Calculations on YFeN2 (#62) with r2SCAN meta-GGA yield a cell volume of 195.0 Å³ and a number of formula units Z of 4.